crystal; space group; system; theory; remark; result
Ba1 Bi2 Mn2; I4/mmm, no. 139; -; PBEsol+SOC; -; magnetic moment 0.00 μB/atom
Au3 Ba8 In2; Cmmm, no. 65; -; r2SCAN meta-GGA; -; "plasma frequency 2.40 eV; rms Fermi velocity 2.96 ×10⁵ m/s; resistivity times mean free path 27.2 ×10⁻¹⁶ Ω m²; lowest plasma frequency 1.99 eV; highest plasma frequency 2.57 eV; resistivity times mean free path along best axis 23.2 ×10⁻¹⁶ Ω m²"
Ge1 In4 Po1 Sb2; I-42m, no. 121; -; r²SCAN+rVV10; -; "interband ε2 (3 eV) 11; interband ε2 (5 eV) 9.5"
Mn1 Na2 S6 Sn2; C2/m, no. 12; -; r2SCAN meta-GGA; -; "theoretical least direct gap 1.01 eV; theoretical band gap with spin-orbit coupling 0.94 eV"
H3 K1 Rb2; Immm, no. 71; -; r²SCAN+rVV10; -; formation energy -0.28 eV/atom
O4 Sb1 Ta1; Cmc21, no. 36; -; r²SCAN + spin-orbit coupling; -; "valence spin splitting 14 meV; conduction spin splitting 0.00 meV"
amorphous Ni52Ir39Ta9; -; -; r2SCAN meta-GGA; a learned potential made the glass; "density 15.66 g/cm³; mean coordination 11.9; mean bond length 2.603 Å; formation energy -0.00993 eV/atom"
ZnGaAlS4; I-4; -; r2SCAN meta-GGA; -; "mean on site force constant (Zn) 108 N/m; mean on site force constant (Ga) 191 N/m; mean on site force constant (Al) 207 N/m; mean on site force constant (S) 159 N/m"
Cu2 Pd5 Pt5; C2/m, no. 12; -; r2SCAN meta-GGA; -; mean interband ε2 from 800 to 2500 nm 69
rhombohedral SrCN2(01-12)/hexagonal SrCuAs(10-10); -; -; r²SCAN+rVV10 with HSE06 band edges; -; "valence offset (film less substrate) -2.60 eV; conduction offset (film less substrate) 1.28 eV"
Cd1 Mg2 Se3; Cc, no. 9; native Mg interstitial (Mg_i); HSE06 hybrid DFT; further charges may be stable; "transition level above valence band (+2/+1) 2.69 eV; transition level below conduction band (+2/+1) 0.19 eV; transition level above valence band (+1/0) 2.84 eV; transition level below conduction band (+1/0) 0.05 eV"
Cd1 Ga1 Sb1 Se1; R3m, no. 160; -; HSE06 hybrid DFT; -; "electronic permittivity 9.33; refractive index 3.05; birefringence 0.150; reflectance below the gap 0.257; electronic polarisability 19.9 Å³ per formula unit"